r2SCAN shifted to the HSE06 gap run on AlNdH6 (space group No. 166) (remark: 4f levels left out) finished: direct absorption onset at α = 1 μm⁻¹ = 3.78 eV, calculated absorption threshold measured from the band-gap energy = 0.77 eV, direct absorption onset at α = 10 μm⁻¹ = 4.05 eV, direct absorption coefficient at 589 nm = 0.00 per μm, limiting efficiency of a 0.5-micrometre-thick solar cell based on the direct absorption spectrum = 0.2 %
G0W0+BSE run on LiO (space group Cmce) finished: E_B of the lowest-lying direct exciton = 4.019 eV, optical gap (lowest bright exciton) = 6.396 eV, 589 nm refractive index with excitonic contributions included = 1.568
DFT (r2SCAN) run on MoTi4C4N (space group No. 166) finished: imaginary part of the interband dielectric function at 0.5 eV = 72, imaginary part of the interband dielectric function at 0.75 eV = 48, imaginary part of the interband dielectric function at 1 eV = 25, imaginary part of the interband dielectric function at 1.25 eV = 16, imaginary part of the interband dielectric function at 1.5 eV = 10, imaginary part of the interband dielectric function at 2 eV = 10
r2SCAN with HSE06 band edges run on Bi2Se3O9 (space group No. 14), H interstitial defect finished: (+/−) level relative to the valence band maximum = 2.97 eV, (+/−) level's depth below the conduction band minimum = 1.80 eV
DFT (r2SCAN) run on In2AuAg8 (space group No. 12) finished: ε′(633 nm) = -18, Im(ε) at 633 nm = 10
r2SCAN+rVV10 run on GaMnLa3Se7 (space group No. 173), at a temperature of 600 K finished: median phonon MFP for thermal transport = 16 nm, median group velocity of heat-carrying phonons = 2.0 km/s, median lifetime of heat-carrying phonons = 6.4 ps
DFT (r2SCAN) run on V2NaKO6 (space group No. 15) finished: frequency of the most intense IR-active phonon = 665 cm^-1, band strength A of the most intense IR absorption = 3276 km/mol, total infrared intensity = 6793 km/mol, highest polar LO phonon frequency = 1018 cm^-1
r2SCAN+U run on Na2VO8P2(1 1 0) surface (space group No. 14), top layer O, then O and O finished: vertical relaxation of surface oxygen (negative towards the centre of the slab) = 0.68 Å
r2SCAN+rVV10 run on C17H15NO3 (space group No. 2) finished: volume = 9.2 Å^3/atom
DFT (r2SCAN) run on BiMgCdInO6 (space group R3) finished: net magnetization = 0.00 μB per atom
r2SCAN with HSE06 band edges run on CdGeN2 (space group Pna21), C on N's site, site 4a at 0.11 0.16 0.42, in equilibrium with the phases into which the crystal would decompose finished: energy of formation for net charge +3 with the electron chemical potential at the VBM = 1.31 eV, energy of formation for net charge +2 with the electron chemical potential at the VBM = 2.28 eV, energy of formation for net charge 0 with the electron chemical potential at the VBM = 3.06 eV, energy of formation for net charge -1 with the electron chemical potential at the VBM = 4.54 eV
DFT (PBEsol) run on FeSc5S6 (space group No. 162) (remark: not the ground state) finished: formation enthalpy = -1.72 eV atom⁻¹
DFT (r2SCAN) run on LaFe9Ge4 (space group I4/mcm) finished: volume = 14.5 Å^3/atom
DFT (r2SCAN) run on VCa5N5 (space group No. 57) finished: phononic thermal conductivity κ_ph parallel to the crystallographic a axis at room temperature from the BTE at the r2SCAN level = 4.05 W/m·K, lattice thermal cond. κ_latt ∥ b (T = 300 K, r2SCAN, Boltzmann eq.) = 4.17 W/m·K, phonon thermal conductivity along the c axis at room temperature from r2SCAN Boltzmann transport calculations = 4.73 W/m·K, Λ_50 at room temperature (phonon BTE, r2SCAN) = 34.0 nm, lattice contribution to the thermal conductivity at room temperature (directional average, single isotope per element, r2SCAN + BTE) = 4.37 W/m·K, proportion of heat-carrying phonon scattering due to four-phonon interactions in an r2SCAN BTE calculation at room temperature = 4.6 %
DFT (r2SCAN) run on GaScY2N (space group No. 123) finished: bulk elastic modulus = 101 GPa
DFT (r2SCAN) run on AlN, Ca–Li complex (Ca_Al–Li_Al) (remark: the host may rearrange around Ca_Al–Li_Al(+2)) finished: complex binding energy (Ca_Al^{+} + Li_Al^{+} ⇌ (Ca_Al–Li_Al)^{2+}, energy cost of separating the pair) = 0.33 eV
DFT (r2SCAN) run on ZnSrAsH (space group No. 129) finished: E(VB) − E(VB−1) = 0.00 eV
r2SCAN with HSE06 band edges run on defect chalcopyrite ZnGa2S4 (space group I-4), Ga on Zn's site, in the growth that favours it most finished: energy of formation for net charge +1 with the electron chemical potential at the VBM = -1.95 eV, energy of formation for net charge -1 with the electron chemical potential at the VBM = 4.36 eV, energy of formation for net charge -2 with the electron chemical potential at the VBM = 8.50 eV, energy of formation for net charge -3 with the electron chemical potential at the VBM = 12.18 eV
DFT (r2SCAN) run on AgAcO3 (space group No. 62) finished: volume = 15.3 Å^3/atom
DFT (r2SCAN) run on AgSbSe (space group No. 14) finished: calculated bandgap = 0.00 eV
r2SCAN+U shifted to the HSE06 gap run on Mn2MgPbF8 (space group No. 65) finished: direct absorption onset at α = 1 μm⁻¹ = 5.40 eV, calculated absorption threshold measured from the band-gap energy = 0.32 eV, direct absorption onset at α = 10 μm⁻¹ = 6.24 eV, direct absorption coefficient at 589 nm = 0.00 per μm, limiting efficiency of a 0.5-micrometre-thick solar cell based on the direct absorption spectrum = 0.0 %
DFT (r2SCAN) run on ordered IrSn0.25Si0.75 (space group No. 6) finished: imaginary part of the interband dielectric function at 0.5 eV = 33, imaginary part of the interband dielectric function at 0.75 eV = 18, imaginary part of the interband dielectric function at 1 eV = 11, imaginary part of the interband dielectric function at 1.25 eV = 10, imaginary part of the interband dielectric function at 1.5 eV = 8.6, imaginary part of the interband dielectric function at 2 eV = 13
DFT (r2SCAN) run on GaCoLa3S7(11-20) surface (space group No. 173), top layer half a layer of S, then half a layer of Co2Ga2S2, half a layer of S, La, 2 S, S, LaS, La, La, LaS, S, 2 S, La and 2 S finished: specific surface energy = 0.84 J/m^2
hybrid DFT (HSE06) run on Li4WO5 (space group P-1), interstitial O finished: (0/2−) level relative to the valence band maximum = 3.87 eV, (0/2−) level's depth below the conduction band minimum = 1.19 eV